Crystal  Symmetry  Functional  Remark  Result
Pd3Mg  No. 194  r²SCAN  -  total spin moment 0.2 μB per formula unit
Pb3SrGeSe5  No. 8  r2SCAN+rVV10  -  total spin moment per formula unit 0.00 μB
Zr5CN4  No. 166  LDA  -  net magnetic moment 0.00 μB per formula unit
orthorhombic sodium manganese dioxide  -  r2SCAN+rVV10  -  total magnetic moment 0.00 μB/formula unit
Ge3As6S  No. 10  r2SCAN+rVV10  -  total magnetic moment 0.00 μB per formula unit
FeFrSe2  No. 15  r2SCAN+rVV10  -  total magnetic moment 0.00 μB per formula unit
HgTl2O2  No. 14  r2SCAN+rVV10  -  magnetic moment per formula unit 0.00 μB
HfFe2CaO6  No. 155  PBEsol  another spin order may be lower  total magnetic moment 5.68 μB per formula unit
Ti3SiO  No. 63  r²SCAN  -  net magnetic moment 0.00 μB per formula unit
PuCrCsCl6  No. 5  r2SCAN+U+rVV10  -  M_tot per f.u. 0.00 μ_B
MnCs3F5  No. 123  r2SCAN+U  -  magnetic moment 0.00 μB per formula unit
Sc4Zr3TiCo8  Pm-3m  r²SCAN  doubtful; another spin order may be lower  magnetic moment per formula unit 4.64 μB